crystal & symmetry & method & unit cell volume [Å³] & number of atoms in the cell \\
\hline
Ir$_2$NiSi & Pnma, orthorhombic & PBE & 212.2 & 16 \\